DFT results

triclinic Ti2FeNiO6 in P1; r2SCAN+U; net magnetic moment: 0.00 μB per formula unit
orthorhombic CoTiB3 in Imma; r2SCAN meta-GGA; total magnetic moment: 0.06 μB/formula unit
tetragonal GaPd6Se2 in I4mm; r2SCAN meta-GGA; total magnetic moment per formula unit: 0.00 μB
monoclinic copper metagermanate in C2/m; r2SCAN meta-GGA (remark: not the ground state); total magnetic moment: 1.0 μB/formula unit
Heusler Ni2MnGe; SCAN; net magnetic moment: 4.31 μB per formula unit
trigonal ZnGeTeO6 in P312; HSE06 hybrid DFT; total spin moment: 0.00 μB/formula unit
CrSe2 in P-3m1; BEEF-vdW; total magnetic moment: 2.23 μB/formula unit
NiTi2Te4 in C2/m; r2SCAN meta-GGA; total magnetic moment: 0.06 μB/formula unit